Computed values

DFT-r2SCAN gives Pt7Co2 (space group P-31m) a net moment of 6.47 μB/formula unit. DFT-r2SCAN gives Pd2OsSc3Gd3 (space group P-62m) a total magnetic moment of 23.69 μB/formula unit. DFT (LDA) gives MnS (space group R-3m) a magnetic moment of 0.00 μB per formula unit. DFT-r2SCAN predicts that Co4CaAs2 (space group P42/mnm) has a magnetic moment of 6.60 μB/formula unit. MS-B86bl gives Cu2NiMn (space group I-4m2) a total magnetic moment of 4.32 μB/formula unit. DFT-r2SCAN predicts that Pd3SrO6 (space group Cmmm) has a total spin moment of 0.00 μB per formula unit. r2SCAN+U predicts that Mo2La5O12 (space group P1) has a total magnetic moment of 0.00 μB per formula unit. vdW-DF3-opt2 predicts that SnInSeCl (space group P4/nmm) has a net magnetic moment of 0.00 μB/formula unit. r2SCAN+U+rVV10 predicts that Fe5Te2I8 (space group Cm) has a net moment of 0.00 μB/formula unit. DFT-HSE06 predicts that In2CoSiO6 (space group R3) (remark: another spin order may be lower) has a net magnetic moment per formula unit of 3.0 μB. DFT-r2SCAN gives CoFe5ZrHfSc (space group P-3m1) a net magnetic moment per formula unit of 10.47 μB. r2SCAN+U gives MgCoAs2O7 (space group P21/c) a net moment of 0.00 μB per formula unit. DFT-r2SCAN predicts that CuPd3NiSr5 (space group Cmc21) has a total magnetic moment per formula unit of 0.00 μB. DFT-r2SCAN predicts that Rh4Ni8Co (space group C2/m) has a net moment of 12.17 μB per formula unit. DFT-r2SCAN predicts that InNbRu2 (space group Fm-3m) has a magnetic moment per formula unit of 0.00 μB. DFT-r2SCAN gives In2RhGd (space group Cmcm) a magnetic moment of 7.4 μB per formula unit. DFT-HSE06 gives Na3GeTaSi3O12 (space group Ia-3) a total magnetic moment of 0.00 μB/formula unit. BEEF-vdW predicts that B2 ScIr (space group Pm-3m) has a total magnetic moment of 0.00 μB per formula unit. DFT-PBEsol predicts that CaRhBi2 (space group P4/nmm) has a magnetic moment of 0.00 μB per formula unit. DFT-r2SCAN gives Ga3Cu2NiHf3 (space group P-62m) a magnetic moment per formula unit of 0.00 μB. r2SCANh gives ZrSnO4 (space group P2/c) a net moment of 0.00 μB per formula unit. r2SCAN+D3(BJ)-ATM predicts that IrCaO4 (space group P21/c) (remark: other calculations of this phase find no net moment) has a total spin moment per formula unit of 1.00 μB. DFT-HSE06 gives Sn2CoFeCu (space group Pmma) (remark: another spin order may be lower) a magnetic moment per formula unit of 4.72 μB. DFT-r2SCAN gives Mn2NiS3 (space group P63/mcm) a net magnetic moment per formula unit of 0.00 μB.